## Ga5Al2 (C2/c)
r²SCAN results
unscreened free-carrier plasma energy ħω_p: 8.89 eV
lowest principal unscreened plasma frequency: 7.90 eV
position of the lowest plasmon resonance: 14.09 eV
localised surface plasmon Q factor (−ε1/ε2) for 633 nm light: 1.1
solar absorptance at zero transmittance: 14 %
visible light transmittance of a 10 nm film: 8 %

## LaMg2PtIn (I4mm, #107)
r²SCAN results
unscreened free-carrier plasma energy ħω_p: 4.91 eV
lowest principal unscreened plasma frequency: 3.62 eV
position of the lowest plasmon resonance: 11.52 eV
localised surface plasmon Q factor (−ε1/ε2) for 633 nm light: 0.55
solar absorptance at zero transmittance: 36 %
visible light transmittance of a 10 nm film: 31 %

## Hf4PtGa3 (Pmm2, #25)
r²SCAN results
unscreened free-carrier plasma energy ħω_p: 3.26 eV
lowest principal unscreened plasma frequency: 1.95 eV
position of the lowest plasmon resonance: 15.43 eV
localised surface plasmon Q factor (−ε1/ε2) for 633 nm light: 0.05
solar absorptance at zero transmittance: 43 %
visible light transmittance of a 10 nm film: 30 %

## CaLaRh (P3m1)
r2SCAN+rVV10 results
unscreened free-carrier plasma energy ħω_p: 1.85 eV
position of the lowest plasmon resonance: 10.38 eV
localised surface plasmon Q factor (−ε1/ε2) for 633 nm light: 0.07
solar absorptance at zero transmittance: 46 %
visible light transmittance of a 10 nm film: 30 %
hyperbolic bandwidth: 0.00 eV

## ErCoSi2 (Cmcm)
r²SCAN results
unscreened free-carrier plasma energy ħω_p: 4.83 eV
lowest principal unscreened plasma frequency: 2.81 eV
position of the lowest plasmon resonance: 17.66 eV
solar absorptance at zero transmittance: 46 %
visible light transmittance of a 10 nm film: 38 %
hyperbolic bandwidth: 0.00 eV

## Ag3Au4Al2 (C2/m, #12)
r²SCAN results
unscreened free-carrier plasma energy ħω_p: 7.35 eV
lowest principal unscreened plasma frequency: 5.71 eV
localised surface plasmon Q factor (−ε1/ε2) for 633 nm light: 1.0
solar absorptance at zero transmittance: 24 %
visible light transmittance of a 10 nm film: 28 %
hyperbolic bandwidth: 0.00 eV

## Mg6In5Ga (Cmmm, #65)
r²SCAN results
unscreened free-carrier plasma energy ħω_p: 9.07 eV
lowest principal unscreened plasma frequency: 8.68 eV
position of the lowest plasmon resonance: 11.74 eV
localised surface plasmon Q factor (−ε1/ε2) for 633 nm light: 0.63
solar absorptance at zero transmittance: 16 %
visible light transmittance of a 10 nm film: 12 %

## Sc3AlO (P63/mmc, #194)
r²SCAN results
unscreened free-carrier plasma energy ħω_p: 2.63 eV
lowest principal unscreened plasma frequency: 2.48 eV
position of the lowest plasmon resonance: 13.37 eV
solar absorptance at zero transmittance: 50 %
visible light transmittance of a 10 nm film: 30 %
hyperbolic bandwidth: 0.00 eV

## CaIn(BO3)2 (R-3)
r²SCAN results
unscreened free-carrier plasma energy ħω_p: 1.52 eV
lowest principal unscreened plasma frequency: 0.36 eV
solar absorptance at zero transmittance: 89 %
visible light transmittance of a 10 nm film: 90 %
hyperbolic bandwidth: 0.11 eV
⟨ε2^inter⟩ (800–2500 nm): 1.5

## ErAuIn (P-62m)
r²SCAN results
unscreened free-carrier plasma energy ħω_p: 3.54 eV
lowest principal unscreened plasma frequency: 1.80 eV
position of the lowest plasmon resonance: 12.71 eV
localised surface plasmon Q factor (−ε1/ε2) for 633 nm light: 0.02
solar absorptance at zero transmittance: 42 %
visible light transmittance of a 10 nm film: 23 %

## TbRe2 (P63/mmc, #194)
r²SCAN results
unscreened free-carrier plasma energy ħω_p: 3.96 eV
lowest principal unscreened plasma frequency: 3.81 eV
localised surface plasmon Q factor (−ε1/ε2) for 633 nm light: 0.25
solar absorptance at zero transmittance: 36 %
visible light transmittance of a 10 nm film: 17 %
⟨ε2^inter⟩ (800–2500 nm): 58

## β-niobium monohydride
r²SCAN results
unscreened free-carrier plasma energy ħω_p: 5.74 eV
lowest principal unscreened plasma frequency: 5.48 eV
position of the lowest plasmon resonance: 21.33 eV
localised surface plasmon Q factor (−ε1/ε2) for 633 nm light: 0.02
solar absorptance at zero transmittance: 41 %
visible light transmittance of a 10 nm film: 22 %

## NbW2 (Fmmm, #69)
r²SCAN results
unscreened free-carrier plasma energy ħω_p: 7.22 eV
lowest principal unscreened plasma frequency: 6.94 eV
position of the lowest plasmon resonance: 10.53 eV
localised surface plasmon Q factor (−ε1/ε2) for 633 nm light: 0.16
solar absorptance at zero transmittance: 35 %
visible light transmittance of a 10 nm film: 20 %

## HfPdIn (P-62c, #190)
r²SCAN results
unscreened free-carrier plasma energy ħω_p: 1.52 eV
lowest principal unscreened plasma frequency: 0.95 eV
position of the lowest plasmon resonance: 12.60 eV
solar absorptance at zero transmittance: 46 %
visible light transmittance of a 10 nm film: 18 %
hyperbolic bandwidth: 0.00 eV

## PdAu2Ga8 (C2/m)
r²SCAN results
unscreened free-carrier plasma energy ħω_p: 6.83 eV
lowest principal unscreened plasma frequency: 6.12 eV
position of the lowest plasmon resonance: 14.11 eV
localised surface plasmon Q factor (−ε1/ε2) for 633 nm light: 0.99
solar absorptance at zero transmittance: 22 %
visible light transmittance of a 10 nm film: 16 %

## InGa2Sn4 (Cmmm, #65)
r²SCAN results
unscreened free-carrier plasma energy ħω_p: 7.70 eV
lowest principal unscreened plasma frequency: 6.68 eV
position of the lowest plasmon resonance: 13.15 eV
localised surface plasmon Q factor (−ε1/ε2) for 633 nm light: 1.4
solar absorptance at zero transmittance: 15 %
visible light transmittance of a 10 nm film: 12 %

## Sc5ZrRh6 (Cmmm, #65)
r²SCAN results
unscreened free-carrier plasma energy ħω_p: 4.54 eV
lowest principal unscreened plasma frequency: 4.30 eV
position of the lowest plasmon resonance: 11.18 eV
localised surface plasmon Q factor (−ε1/ε2) for 633 nm light: 0.38
solar absorptance at zero transmittance: 44 %
visible light transmittance of a 10 nm film: 44 %

## BaCu2Si (Pmmn, #59)
r²SCAN results
unscreened free-carrier plasma energy ħω_p: 3.29 eV
lowest principal unscreened plasma frequency: 1.87 eV
position of the lowest plasmon resonance: 11.01 eV
localised surface plasmon Q factor (−ε1/ε2) for 633 nm light: 0.09
solar absorptance at zero transmittance: 48 %
visible light transmittance of a 10 nm film: 36 %

## SrGe2 (P-3m1)
r²SCAN results
unscreened free-carrier plasma energy ħω_p: 1.63 eV
lowest principal unscreened plasma frequency: 1.07 eV
position of the lowest plasmon resonance: 13.06 eV
solar absorptance at zero transmittance: 56 %
visible light transmittance of a 10 nm film: 23 %
hyperbolic bandwidth: 0.00 eV

## Mg8Rh2Au (C2/m, #12)
r²SCAN results
unscreened free-carrier plasma energy ħω_p: 5.02 eV
lowest principal unscreened plasma frequency: 4.83 eV
position of the lowest plasmon resonance: 12.47 eV
localised surface plasmon Q factor (−ε1/ε2) for 633 nm light: 0.36
solar absorptance at zero transmittance: 32 %
visible light transmittance of a 10 nm film: 25 %

## NbCuZn (I4mm, #107)
r²SCAN results
unscreened free-carrier plasma energy ħω_p: 5.82 eV
lowest principal unscreened plasma frequency: 4.52 eV
position of the lowest plasmon resonance: 16.21 eV
solar absorptance at zero transmittance: 39 %
visible light transmittance of a 10 nm film: 31 %
hyperbolic bandwidth: 0.00 eV

## LaTe2S (Cmcm, #63)
r2SCAN+rVV10 results
unscreened free-carrier plasma energy ħω_p: 6.48 eV
lowest principal unscreened plasma frequency: 0.23 eV
position of the lowest plasmon resonance: 15.25 eV
localised surface plasmon Q factor (−ε1/ε2) for 633 nm light: 1.1
solar absorptance at zero transmittance: 38 %

## Ba2SnAs2 (P4/mbm)
r2SCAN+rVV10 results
unscreened free-carrier plasma energy ħω_p: 2.55 eV
lowest principal unscreened plasma frequency: 2.29 eV
position of the lowest plasmon resonance: 1.31 eV
transparency bandwidth above the plasmon resonance: 0.00 eV
solar absorptance at zero transmittance: 56 %
visible light transmittance of a 10 nm film: 31 %

## Sc4PtAg3 (P4/mmm)
r²SCAN results
unscreened free-carrier plasma energy ħω_p: 5.24 eV
lowest principal unscreened plasma frequency: 5.04 eV
position of the lowest plasmon resonance: 11.34 eV
localised surface plasmon Q factor (−ε1/ε2) for 633 nm light: 0.50
solar absorptance at zero transmittance: 40 %
visible light transmittance of a 10 nm film: 54 %